Computed values

Q: What does r2SCAN give for Ir2CoY2 in Immm?
A: The log moment slope with log volume is 0.73 and the hydrostatic bulk modulus is 135 GPa.

Q: What does HSE06 give for a La-for-Zr substitution (La_Zr) in monoclinic zirconium dioxide?
A: The transition level above valence band (0/-1) is 0.73 eV and the transition level below conduction band (0/-1) is 4.47 eV.

Q: What does r2SCAN give for Hf2ZrNi in P4/mmm?
A: The states at the Fermi level per eV per atom of its element (Hf 5d) is 0.84, the states at the Fermi level per eV per atom of its element (Zr 4d) is 0.70 and the states at the Fermi level per eV per atom of its element (Ni 3d) is 0.59.

Task: estimate the HSE06 result for Cd4Sr4SiGe3 in I4mm.
Answer: formation energy -0.45 eV per atom

Q: What does r2SCAN give for In3Ag3Mg in R-3?
A: The bulk modulus is 62 GPa.

Measurements on Mg2SiO4 (Pnma) find a band gap of 8.8 eV (forsterite, olivine, approximate).
Q: What does B3LYP give for forsterite (magnesium orthosilicate) in Pnma?
A: The theoretical band gap is 6.99 eV.

Q: What does r2SCAN + SOC give for Ge5Te4Se in C2/m (remark: The undoped crystal's own electrons and holes change the coefficient by 10 μV/K or more up to 10¹⁸ per cm³ at 300 K, up to 10¹⁹ at 600 K and up to 10²⁰ at 900 K, and the second set's often at heavier doping and lower temperature too. Those values hang on the gap, and on giving electrons and holes the same relaxation time. r2SCAN usually makes a gap too narrow. HSE06 gives these bands a gap of 0.28 eV)?
A: The undoped Seebeck coefficient with scattering by density of states (600 K) is 69 μV/K and the undoped Seebeck coefficient with scattering by density of states (900 K) is 53 μV/K.

Q: What does r2SCAN with HSE06 band edges give for an O self-interstitial (O_i) in pre-perovskite PTO in I4/m (remark: further charges may be stable)?
A: The transition level above valence band (0/-2) is 1.78 eV and the transition level below conduction band (0/-2) is 1.74 eV.

Task: estimate the TASK result for Sn6SeTe5 in C2/m (remark: doubtful: the gap is so narrow that the bands may be inverted).
Answer: mean electron effective mass 0.12 electron masses

Task: estimate the r2SCAN+rVV10 with HSE06 band edges result for a Sn vacancy (V_Sn) in stannite SnCdCu2Te4 (growth conditions giving the lowest defect formation energy).
Answer: formation energy with Fermi level at valence band top (charge +2) 2.04 eV, formation energy with Fermi level at valence band top (charge +1) 2.30 eV, formation energy with Fermi level at valence band top (charge -2) 3.18 eV, formation energy with Fermi level at valence band top (charge -3) 3.79 eV and formation energy with Fermi level at valence band top (charge -4) 5.40 eV

Q: What does r2SCAN give for LaPd4CuGa2 in R-3m?
A: The quadrupole coupling size (Cu) is 1.74 MHz, the highest NQR line (Cu) is 0.869 MHz, the field gradient Vzz (Ga) is 4.95 ×10²¹ V/m², the field gradient's asymmetry (Ga) is 0.00, the quadrupole coupling size (Ga) is 20.5 MHz and the highest NQR line (Ga) is 10.2 MHz.

Task: estimate the HSE06 + SOC result for perovskite calcium metaplumbate.
Answer: undoped conductivity over relaxation time (a, 900 K) 0.00022 ×10¹⁸ per Ω m s, undoped conductivity over relaxation time (b, 900 K) 0.00020 ×10¹⁸ per Ω m s and undoped conductivity over relaxation time (c, 900 K) 0.00018 ×10¹⁸ per Ω m s